DFT results

With r²SCAN, we obtain for Pb$_{2}$AuReO$_{6}$ (P$\bar{1}$, no. 2) a net magnetisation per formula unit of 0.00 μ_B.
With HSE06, we obtain for TiGe$_{7}$O$_{16}$ (Fmmm, no. 69) a net magnetic moment of 0.00 μB/formula unit.
Calculations on CoNi (R-3m) with LAK yield a net moment of 2.56 μB/formula unit.
With PBEsol, we obtain for K$_{2}$SrNi$_{2}$S$_{4}$ (C2/m, no. 12) (remark: another spin order may be lower) a net moment per formula unit of 2.28 μB.
With r²SCAN, we obtain for SrLaMgSbO6 (Pc) a magnetic moment of 0.00 μB per formula unit.
Calculations on Ga$_{5}$(As$_{4}$O$_{13}$)(AsO$_{4}$)$_{3}$ (P3, no. 143) with r²SCAN yield a total magnetic moment of 0.00 μB/formula unit.
Calculations on SrPdTl2 (Cmcm) with r²SCAN+rVV10 yield a net magnetisation per formula unit of 0.00 μ_B.
Calculations on Mg2Mn2AsBr5 (P-3m1) with r²SCAN+U+rVV10 yield a total magnetic moment per formula unit of 0.00 μB.
Calculations on BaBeSiO4 (P63) with PBE yield a magnetic moment of 0.00 μB per formula unit.
Calculations on Pb$_{3}$LaRhTi$_{3}$O$_{12}$ (R3, no. 146) with r²SCAN yield a total spin moment of 0.00 μB/formula unit.
With r²SCAN, we obtain for Ca$_{2}$IrO$_{4}$ (Pbam, no. 55) a net magnetic moment of 0.00 μB/formula unit.
Calculations on TbTeBr (Pmmn) with r²SCAN (remark: 4f moments left out) yield a net moment per formula unit of 0.00 μB.
With r²SCAN, we obtain for Rb$_{2}$PaIr$_{3}$O$_{12}$ (R$\bar{3}$m, no. 166) a magnetic moment per formula unit of 0.50 μB.
With PBEsol, we obtain for IrCo (R$\bar{3}$m, no. 166) (remark: other calculations of this phase find no net moment) a total magnetic moment of 1.64 μB/formula unit.
With HSE06, we obtain for CoPt2Sn (P4/mmm) (remark: not the ground state; doubtful: the run may have ended in a false, metastable or unconverged electronic or spin state) a net moment per formula unit of 1.84 μB.
Calculations on LuTi$_{3}$H$_{8}$ (Pm$\bar{3}$m, no. 221) with r²SCAN yield a magnetic moment of 0.00 μB per formula unit.